According to r2SCAN, pseudobrookite-type Ti3O5 has a net moment of 2.0 μB/formula unit.
At the r2SCAN level, Mn3Co2As5 [P63/mmc] shows a net moment of 12.42 μB/formula unit.
At the r2SCAN level, ScVSi [P-62m] shows a net moment of 0.00 μB/formula unit.
According to r2SCAN, CoPt4 [R-3m] has a net moment of 0.00 μB/formula unit.
At the PBE level, Mg4OsN4 [P-43m] (remark: doubtful; another spin order may be lower) shows a net moment of 1.72 μB/formula unit.
According to HSEsol, Zn2GeSe4 [I-4] has a net moment of 0.00 μB/formula unit.
According to r2SCAN, PtGaO2 [P63/mmc] has a net moment of 0.00 μB/formula unit.
According to PBE, WOs2B6 [P63/mmc] has a net moment of 0.00 μB/formula unit.